DFT results

Q: What does r²SCAN give for FeCo4Ge (C2/m)?
A: The rigidity modulus is 88.7 GPa, the Young's modulus E is 229 GPa, the Poisson's ratio ν is 0.29, the crystallographic density Dx is 8.78 g/cm^3, the bulk modulus of elasticity is 182 GPa and the elastic anisotropy (universal index) is 1.4.

Task: estimate the r²SCAN result for Ag2Cu3 (P4/nmm).
Answer: rigidity modulus 33 GPa and Young's modulus E 91 GPa

Q: What does r²SCAN give for Co4WTi5 (P4/mmm)?
A: The rigidity modulus is 77.8 GPa, the Young's modulus E is 202 GPa, the Poisson's ratio ν is 0.30, the crystallographic density Dx is 7.87 g/cm^3, the bulk modulus of elasticity is 166 GPa and the elastic anisotropy (universal index) is 0.06.

Q: What does r²SCAN+rVV10 give for CaBaTe4 (P4/nbm)?
A: The rigidity modulus is 21.9 GPa, the Young's modulus E is 54.9 GPa, the Poisson's ratio ν is 0.25, the crystallographic density Dx is 5.50 g/cm^3, the bulk modulus of elasticity is 36.8 GPa and the elastic anisotropy (universal index) is 1.1.

Q: What does r²SCAN give for Ti2CaSrN4 (P4mm)?
A: The rigidity modulus is 44.8 GPa, the Young's modulus E is 121 GPa, the Poisson's ratio ν is 0.35, the crystallographic density Dx is 4.15 g/cm^3, the bulk modulus of elasticity is 136 GPa and the elastic anisotropy (universal index) is 7.6.

Q: What does r²SCAN give for Ni4Sb3Se5 (R3)?
A: The rigidity modulus is 50.3 GPa, the Young's modulus E is 129 GPa, the Poisson's ratio ν is 0.28, the crystallographic density Dx is 7.47 g/cm^3, the bulk modulus of elasticity is 96.7 GPa and the elastic anisotropy (universal index) is 0.17.

Task: estimate the r²SCAN+rVV10 result for RhAgRb2Cl6 (Fm-3m).
Answer: rigidity modulus 17.1 GPa, Young's modulus E 45.0 GPa, Poisson's ratio ν 0.32, crystallographic density Dx 3.99 g/cm^3, bulk modulus of elasticity 40.8 GPa and elastic anisotropy (universal index) 0.29

Task: estimate the r²SCAN result for CrAs (P63/mmc).
Answer: rigidity modulus 68 GPa

Q: What does r²SCAN give for Ga4Zn3AgBa2 (P-4m2)?
A: The rigidity modulus is 28.2 GPa, the Young's modulus E is 71.9 GPa, the Poisson's ratio ν is 0.27, the crystallographic density Dx is 6.37 g/cm^3, the bulk modulus of elasticity is 52.6 GPa and the elastic anisotropy (universal index) is 0.57.

Q: What does r²SCAN give for Co3Cu5 (P-3m1)?
A: The rigidity modulus is 73 GPa and the Young's modulus E is 192 GPa.

Task: estimate the r²SCAN result for AlZn4Ba2Ge3 (P-4m2).
Answer: rigidity modulus 34.5 GPa, Young's modulus E 86.9 GPa, Poisson's ratio ν 0.26, crystallographic density Dx 6.00 g/cm^3, bulk modulus of elasticity 59.7 GPa and elastic anisotropy (universal index) 0.11

Task: estimate the r²SCAN+U+rVV10 result for Mn4Cu3SrO12 (Im-3).
Answer: rigidity modulus 134 GPa and Young's modulus E 334 GPa

Q: What does r²SCAN give for Pd4Ni (R-3m)?
A: The rigidity modulus is 68.3 GPa, the Young's modulus E is 182 GPa, the Poisson's ratio ν is 0.33, the crystallographic density Dx is 11.3 g/cm^3, the bulk modulus of elasticity is 183 GPa and the elastic anisotropy (universal index) is 0.85.

Task: estimate the r²SCAN result for W2B (P3_221).
Answer: rigidity modulus 177 GPa and Young's modulus E 454 GPa

Q: What does r²SCAN give for Ba2HgTe3 (Pnma)?
A: The rigidity modulus is 15 GPa and the Young's modulus E is 39 GPa.

Q: What does r²SCAN+U give for Fe2Se3O12 (R-3)?
A: The rigidity modulus is 29.2 GPa, the Young's modulus E is 72.5 GPa, the Poisson's ratio ν is 0.24, the crystallographic density Dx is 3.69 g/cm^3, the bulk modulus of elasticity is 46.6 GPa and the elastic anisotropy (universal index) is 0.33.